Crystal & Symmetry & Method & Computed band gap [eV] \\
\hline
TlAg$_{2}$RhF$_{6}$ & R$\bar{3}$ & hybrid DFT (HSE06) & 3.47 \\
Sr3CoRu2O9 & P-3m1 & r2SCAN+U & 0.94 \\
FeNi$_{6}$Zn & P4/mmm & PBEsol+DMFT & 0.00 \\
Ac$_{2}$TiP$_{2}$N$_{6}$ & R$\bar{3}$m & hybrid DFT (HSE06) & 2.11 \\